## wolframite-type MgWO4 (P2/c)
DFT (PBEsol) results
unit-cell volume: 131.4 Å³
number of formula units Z: 2

## S (sulphur) (No. 139)
DFT-LDA results
unit-cell volume (4 atoms): 81.05 Å³
volume per atom: 20.26 Å³

## NaTm(SO4)2 (No. 11)
r2SCAN meta-GGA results
unit-cell volume: 297.1 Å³
number of formula units Z: 2
volume per atom: 12.38 Å³

## CaCrO2 (calcium chromium oxide) (No. 13)
DFT (PBE) results
unit-cell volume: 103.4 Å³
number of formula units Z: 2

## Mg3VS4 (P63/mmc)
r²SCAN+rVV10 results
unit-cell volume: 545.0 Å³
number of formula units Z: 4

## Cs2TaBr3ClI2 (No. 42)
DFT (PBEsol) results
unit-cell volume (Z = 4): 1288 Å³
volume per atom: 35.77 Å³

## chalcopyrite silver indium diselenide
r2SCAN meta-GGA results
unit-cell volume: 449.3 Å³
number of atoms in the cell: 16
volume per atom: 28.08 Å³

## Pt4Se7Te (Cm)
r²SCAN+D3(BJ) results
unit-cell volume (24 atoms): 512.4 Å³